| crystal | space group | theory | result |
|---|---|---|---|
| Pt₂Cu₅Ge | Pbam | DFT-r2SCAN | unit cell volume 206.1 Å³; number of formula units Z 2; volume per atom 12.88 Å³ |
| KCO | I4/mmm | DFT-r2SCAN | unit cell volume 194.6 Å³; number of atoms in the cell 12 |
| KB₃F₉(BF₄) | R3 | DFT-r2SCAN | unit cell volume (hexagonal axes, Z = 3) 744.7 Å³ |
| BiOS | I4/mmm | vdW-DF3-opt2 | unit cell volume (12 atoms) 226.7 Å³ |
| ScBa₂NbO₆ | P4/mmm | MACE-MPA-0 (machine-learned potential) | unit cell volume (Z = 1) 145.7 Å³ |
| Au₃Cu₂Ag | C2/m | DFT-HSE06 | unit cell volume 189.5 Å³; number of formula units Z 2 |
| TlAuS2 | P4/mbm | r2SCAN+rVV10 | unit cell volume (Z = 2) 193.8 Å³; volume per atom 24.23 Å³ |
| LuCoC | P4₂/mmc | DFT-r2SCAN | unit cell volume 85.62 Å³; number of formula units Z 2 |
| TaW₂ | Fmmm | DFT-r2SCAN | unit cell volume 197.6 Å³; number of atoms in the cell 12 |
| Ti₃FeB₅ | Amm2 | DFT-r2SCAN | unit cell volume (36 atoms) 334.1 Å³ |
| FePd7 | I4/mmm | r2SCAN+rVV10 | unit cell volume 231.7 Å³; number of formula units Z 2 |
| InGaSb₂ | P3m1 | DFT-PBE | unit cell volume 266.2 Å³; number of atoms in the cell 8; volume per atom 33.28 Å³ |
| Cs4CuBr3 | Cmmm | DFT-r2SCAN | unit cell volume (16 atoms) 788.2 Å³; volume per atom 49.26 Å³ |
| Ba4BiTe2Br | I4/mmm | DFT-PBEsol | unit cell volume 663.7 Å³; number of formula units Z 2 |
| MnCr₂VTe₆ | I4₁/amd | DFT-r2SCAN | unit cell volume 2224 Å³; number of atoms in the cell 80 |
| A15 Cr₃Ru | Pm3̄n | MACE-MPA-0 (machine-learned potential) | unit cell volume (8 atoms) 97.71 Å³; volume per atom 12.21 Å³ |
| InGaBi₂ | I4̄2d | GAM | unit cell volume 640.9 Å³; number of formula units Z 4 |
| Rb2PbO3 | Cmc21 | DFT-r2SCAN | unit cell volume 491.3 Å³; number of atoms in the cell 24 |
| Sc6LuGaO | F-43m | SevenNet-0 (machine-learned potential) | unit cell volume (36 atoms) 709.9 Å³ |
| CsRbCd₂SbAs | Amm2 | DFT-HSE06 | unit cell volume 1624 Å³; number of formula units Z 8 |
| Sc₃CO₂ | Immm | DFT-r2SCAN | unit cell volume 138.6 Å³; number of formula units Z 2 |
| InAlSe2 | I-42d | DFT-HSE06 | unit cell volume 450.4 Å³; number of atoms in the cell 16 |
| TiCoBi | F4̄3m | DFT-PBEsol | unit cell volume 210.5 Å³; number of formula units Z 4 |
| chalcopyrite ZnSiP₂ | - | DFT-r2SCAN | unit cell volume 302.7 Å³; number of formula units Z 4 |
| Si₂GeSn | Pmm2 | DFT-r2SCAN | unit cell volume 96.49 Å³; number of formula units Z 1 |
| orthoferrite SmFeO3 | Pnma | r2SCAN+U | unit cell volume (20 atoms) 233.8 Å³; volume per atom 11.69 Å³ |
| LaMnFeGe₂ | I4̄m2 | MACE-MPA-0 (machine-learned potential) | unit cell volume 181.6 Å³; number of atoms in the cell 10; volume per atom 18.16 Å³ |
| InPBr | P3̄m1 | r2SCAN+rVV10 | unit cell volume (6 atoms) 179.2 Å³; volume per atom 29.87 Å³ |
| Ti2VMoTe8 | Pmm2 | rev-vdW-DF2 | unit cell volume 313.2 Å³; number of formula units Z 1 |
| cubic PbF₂ | - | r2SCAN+rVV10 | unit cell volume 204.6 Å³; number of formula units Z 4 |
| Ga₂SiTe | I4̄2d | DFT-r2SCAN | unit cell volume 412.8 Å³; number of atoms in the cell 16 |
| NiAs-type AuSn | - | PET-OMat (a learned potential that was trained on PBE), at its own relaxed structure and not DFT's | unit cell volume (Z = 2) 95.48 Å³; volume per atom 23.87 Å³ |